First-principles data

- Ta5Rh in P4/mmm, +2% biaxial strain in the (001) plane, other dimensions held: DFT-PBEsol N(E) within ~0.2 eV of E_F 0.841 states/eV per atom, elastic strain energy 20.39 meV/atom, mean in-plane stress (negative in compression) 9.264 GPa
- trigonal Pt2SSe5W in P3m1, No. 156: rVV10 lowest zone-centre optic mode frequency (negative when imaginary) 21.89 1/cm
- Zn dopant on the interfacial Ga site of the ZrB2(0001)/GaN(0001) contact, 2.85×10¹⁴ per cm²: hybrid DFT (HSE06) (remark: a lone dopant may differ; an idealized interface; the same calculation in r2SCAN failed its lab check on Si and Ge) ΔE (substituting for Ga in bulk GaN, relative to the main interface site) 1.29 eV, energy relative to the main interface site (Ga site, third atomic layer of GaN) 0.22 eV, site energy w.r.t. the main interface site (substituting for Ga, 1st GaN atomic layer) 0.00 eV
- orthorhombic TaNb3VN5 (tantalum niobium vanadium nitride) in Amm2, No. 38, v_Ta (q = 0), 50-atom cell: DFT-PBEsol N(E) within ~0.4 eV of E_F 0.237 states/eV per atom, spin polarisation of the electronic states near the Fermi level 1.55 %, net magnetic moment of the simulation cell (spin only) 0.706 Bohr magnetons, highest spin magnetic moment among all atomic sites 0.254 Bohr magnetons
- trigonal BrO6PtRb in P312, No. 149, on the lattice of RbPtO6I: r²SCAN+D3(BJ)-ATM calculated lowest direct bandgap 1.526 eV
- Y3Mg3AgAu2 in P-62m, (10-10) surface, ending in half a plane of YMgAg over Mg: DFT (r2SCAN) half the trace of the surface stress tensor (tensile positive) 0.7 N/m
- tetragonal Ba2Pd4Bi3Sb (barium palladium bismuth antimonide) in P-4m2, No. 115: hybrid DFT (HSE06) calculated E_g^SOC 0.00 eV
- K2PtO2 in Immm: DFT (r2SCAN) absolute value of eQV_zz/h at the oxygen nucleus 5.95 MHz, maximum oxygen nuclear quadrupole resonance (NQR) frequency 1.64 MHz
- tetragonal Hf-Pd-Cu compound Hf2PdCu in P4/mmm, No. 123: DFT (r2SCAN) shortest Hf–Cu distance 2.80 Å, shortest Hf–Pd distance 2.85 Å
- monoclinic C2O6V in P2_1/c, No. 14: hybrid DFT (HSE06) calculated band gap 2.60 eV
- 1T-PtSe2 in P-3m1, No. 164: rev-vdW-DF2 formation energy -0.38 eV per atom
- orthorhombic Sc-Ni-Cu compound ScNiCu in Cmcm, No. 63: DFT (r2SCAN) electron-phonon resistivity at 300 K along the direction of highest conductivity 17.55 micro-ohm cm
- hexagonal Ru5Si3 (ruthenium silicide) in P6_3/mcm, No. 193: DFT (r2SCAN) interband imaginary permittivity ε″ at 3 eV 14, interband imaginary permittivity ε″ at 5 eV 8.4
- wolframite-type O4ScTa: HSE06+BSE ground-state direct-exciton binding energy 0.633 eV, energy of the first bright exciton 5.279 eV, refractive index n at 589 nm with electron-hole interaction 2.240
- rhombohedral ScCsSe2 (scandium cesium selenide) in R-3m, No. 166: DFT (r2SCAN) elastic stiffness coefficient c13 23.37 GPa, elastic stiffness coefficient c33 90.47 GPa, elastic stiffness coefficient c44 25.90 GPa, Voigt-Reuss-Hill Poisson ratio ν_VRH 0.245, polycrystalline longitudinal elastic wave velocity v_l 4.013 km/s, polycrystalline shear wave velocity 2.333 km/s
- monoclinic La3AgO6 (lanthanum silver oxide) in P2/m, No. 10, O_i, in equilibrium with the phases into which the crystal would decompose: r²SCAN with HSE06 band edges formation energy with the Fermi level at midgap 1.74 eV
- monoclinic BO8PPb4 in P2_1/c, No. 14, V_B: r²SCAN with HSE06 band edges ZPL (e⁻ capture at q = -1) 2.24 eV, classical CC-diagram barrier to nonradiative electron trapping by a defect of charge -1 0.01 eV
- In2GeTe4 in I-4, electrons: HSE06+SOC Seebeck coefficient S at T = 600 K and doping concentration 1e+18 cm⁻³ -671 μV/K, Seebeck coefficient S at T = 600 K and doping concentration 1e+19 cm⁻³ -473 μV/K, Seebeck coefficient S at T = 600 K and doping concentration 1e+20 cm⁻³ -280 μV/K, Seebeck coefficient S at T = 600 K and doping concentration 1e+21 cm⁻³ -112 μV/K
- orthorhombic Sr2ScInS5 (strontium scandium indium sulfide) in Cmc2_1, No. 36, electrons in the conduction band: HSE06+SOC Seebeck coefficient S at T = 300 K and doping concentration 1e+18 cm⁻³ -448 μV/K, Seebeck coefficient S at T = 300 K and doping concentration 1e+19 cm⁻³ -255 μV/K, Seebeck coefficient S at T = 300 K and doping concentration 1e+20 cm⁻³ -101 μV/K
- monoclinic Mg-Ag-Au compound Mg2Ag5Au5 in C2/m, No. 12: DFT (r2SCAN) interband imaginary permittivity ε″ at 0.5 eV 101, interband imaginary permittivity ε″ at 0.75 eV 64, interband imaginary permittivity ε″ at 1 eV 29, interband imaginary permittivity ε″ at 1.25 eV 16, interband imaginary permittivity ε″ at 1.5 eV 9.7, interband imaginary permittivity ε″ at 2 eV 4.6
- P63/mmc Hf(0001) on P4/nmm SnO(001): r²SCAN+rVV10 shortest nearest-neighbour distance across the interface 2.93 Å, interface dipole 0.797 eV
- triclinic C6H16Cu2N2O12 in P-1, No. 2, at 1 GPa: rev-vdW-DF2 calculated band gap 0.43 eV
- Ta3Pt4, (110) film, about 7 Å thick, with Ti for the outermost Ta: hybrid DFT (HSE06) vacuum work function 4.66 eV
- cubic Nb-Ir-Pt compound Nb6IrPt in Pm-3, No. 200: DFT (r2SCAN) N(E_F) 0.88 per eV per atom